DFT results

a dielectric-dependent hybrid+SOC predicts that the interface of SrZrO3 with BaSnO3, pseudomorphic on BaSnO3(001) (remark: this method failed a lab check: barrier for electrons) has a ΔEc (BaSnO3 relative to SrZrO3) of -2.890 eV.
HSE06+SOC predicts that the interface of InxGa1−xAs (x = 0.3125) with GaP1−xSbx (x = 0.4375), pseudomorphic on In0.3125Ga0.6875As(001) has a ΔEc (GaP0.5625Sb0.4375 relative to In0.3125Ga0.6875As) of 0.681 eV, a ΔEv (In0.3125Ga0.6875As relative to GaP0.5625Sb0.4375) of -0.218 eV, a computed band gap of In0.3125Ga0.6875As of 0.793 eV and a computed band gap of GaP0.5625Sb0.4375 of 1.256 eV.
HSE06+SOC gives the interface of ZnTe with Hg0.5Cd0.25Mg0.25Se, pseudomorphic on GaSb(001) a ΔEc (Hg0.5Cd0.25Mg0.25Se relative to ZnTe) of -1.589 eV, a ΔEv (ZnTe relative to Hg0.5Cd0.25Mg0.25Se) of 0.589 eV, a computed band gap of ZnTe of 1.959 eV and a computed band gap of Hg0.5Cd0.25Mg0.25Se of 0.959 eV.
a dielectric-dependent hybrid+SOC gives the interface of BiAlO3 with NaSbO3, pseudomorphic on LaAl0.5Ga0.5O3(001) (remark: this method failed a lab check: barrier for electrons) a ΔEc (NaSbO3 relative to BiAlO3) of -0.550 eV.
HSE06+SOC gives the interface of ZnO with Mg0.125Cd0.0625Zn0.8125O, pseudomorphic on ZnO(0001) a ΔEc (Mg0.125Cd0.0625Zn0.8125O relative to ZnO) of 0.000 eV, a computed band gap of ZnO of 2.472 eV and a computed band gap of Mg0.125Cd0.0625Zn0.8125O of 2.533 eV.
HSE06+SOC gives the interface of InxGa1−xAs (x = 0.9375) with InAs1−xPx (x = 0.5), pseudomorphic on GaSb(110) a ΔEc (InAs0.5P0.5 relative to In0.9375Ga0.0625As) of 0.159 eV, a ΔEv (In0.9375Ga0.0625As relative to InAs0.5P0.5) of 0.153 eV, a computed band gap of In0.9375Ga0.0625As of 0.214 eV and a computed band gap of InAs0.5P0.5 of 0.526 eV.
HSE06+SOC gives the interface of Hg0.5625Mg0.4375S0.5625Te0.4375 with Hg0.5Zn0.5S0.9375Se0.0625, pseudomorphic on Hg0.25Cd0.75S(001) a ΔEc (Hg0.5Zn0.5S0.9375Se0.0625 relative to Hg0.5625Mg0.4375S0.5625Te0.4375) of -0.104 eV, a ΔEv (Hg0.5625Mg0.4375S0.5625Te0.4375 relative to Hg0.5Zn0.5S0.9375Se0.0625) of 0.591 eV, a computed band gap of Hg0.5625Mg0.4375S0.5625Te0.4375 of 0.801 eV and a computed band gap of Hg0.5Zn0.5S0.9375Se0.0625 of 1.288 eV.
HSE06+SOC predicts that In0.8125Al0.1875Sb/In0.875Al0.0625Ga0.0625Sb on InSb(001) has a ΔEc (In0.875Al0.0625Ga0.0625Sb relative to In0.8125Al0.1875Sb) of -0.162 eV, a ΔEv (In0.8125Al0.1875Sb relative to In0.875Al0.0625Ga0.0625Sb) of -0.049 eV, a computed band gap of In0.8125Al0.1875Sb of 0.309 eV and a computed band gap of In0.875Al0.0625Ga0.0625Sb of 0.097 eV.
HSE06+SOC predicts that the interface of CdxMg1−xTe (x = 0.5) with HgxCd1−xTe (x = 0.1875), pseudomorphic on CdTe(001) has a ΔEc (Hg0.1875Cd0.8125Te relative to Cd0.5Mg0.5Te) of -0.714 eV, a ΔEv (Cd0.5Mg0.5Te relative to Hg0.1875Cd0.8125Te) of -0.417 eV, a computed band gap of Cd0.5Mg0.5Te of 2.049 eV and a computed band gap of Hg0.1875Cd0.8125Te of 0.919 eV.
HSE06+SOC gives Si0.96875Ge0.03125/Si0.71875Ge0.28125 on Si(001) a ΔEc (Si0.71875Ge0.28125 relative to Si0.96875Ge0.03125) of 0.081 eV, a ΔEv (Si0.96875Ge0.03125 relative to Si0.71875Ge0.28125) of -0.263 eV, a computed band gap of Si0.96875Ge0.03125 of 1.097 eV and a computed band gap of Si0.71875Ge0.28125 of 0.915 eV.
HSE06+SOC gives the interface of InxAl1−xP (x = 0.8125) with In0.875Ga0.125As0.25P0.75, pseudomorphic on InP(001) a ΔEc (In0.875Ga0.125As0.25P0.75 relative to In0.8125Al0.1875P) of -0.361 eV, a ΔEv (In0.8125Al0.1875P relative to In0.875Ga0.125As0.25P0.75) of -0.181 eV, a computed band gap of In0.8125Al0.1875P of 1.676 eV and a computed band gap of In0.875Ga0.125As0.25P0.75 of 1.134 eV.
HSE06+SOC predicts that the interface of Si1−xGex (x = 0.40625) with Si1−xGex (x = 0.21875), pseudomorphic on Si(001) has a ΔEc (Si0.78125Ge0.21875 relative to Si0.59375Ge0.40625) of -0.073 eV, a ΔEv (Si0.59375Ge0.40625 relative to Si0.78125Ge0.21875) of 0.198 eV, a computed band gap of Si0.59375Ge0.40625 of 0.831 eV and a computed band gap of Si0.78125Ge0.21875 of 0.956 eV.
a dielectric-dependent hybrid+SOC gives the interface of LaScO3 with LaxY1−xScO3 (x = 0.5), pseudomorphic on LaScO3(001) (remark: this method failed a lab check: barrier for electrons) a ΔEc (La0.5Y0.5ScO3 relative to LaScO3) of 0.0460 eV.
HSE06+SOC gives the interface of GaSb with In0.3125Al0.6875As0.0625Sb0.9375, pseudomorphic on GaSb(001) a ΔEc (In0.3125Al0.6875As0.0625Sb0.9375 relative to GaSb) of 0.455 eV, a ΔEv (GaSb relative to In0.3125Al0.6875As0.0625Sb0.9375) of 0.225 eV, a computed band gap of GaSb of 0.589 eV and a computed band gap of In0.3125Al0.6875As0.0625Sb0.9375 of 1.27 eV.
HSE06+SOC gives the interface of Si1−xGex (x = 0.9375) with Si1−xGex (x = 0.65625), pseudomorphic on Ge(001) a ΔEc (Si0.34375Ge0.65625 relative to Si0.0625Ge0.9375) of -0.183 eV, a ΔEv (Si0.0625Ge0.9375 relative to Si0.34375Ge0.65625) of 0.160 eV, a computed band gap of Si0.0625Ge0.9375 of 0.760 eV and a computed band gap of Si0.34375Ge0.65625 of 0.737 eV.
HSE06+SOC gives the interface of Si0.53125Ge0.375Sn0.09375 with Si1−xGex (x = 0.03125), pseudomorphic on Si(001) a ΔEc (Si0.96875Ge0.03125 relative to Si0.53125Ge0.375Sn0.09375) of -0.0921 eV, a ΔEv (Si0.53125Ge0.375Sn0.09375 relative to Si0.96875Ge0.03125) of 0.676 eV, a computed band gap of Si0.53125Ge0.375Sn0.09375 of 0.513 eV and a computed band gap of Si0.96875Ge0.03125 of 1.10 eV.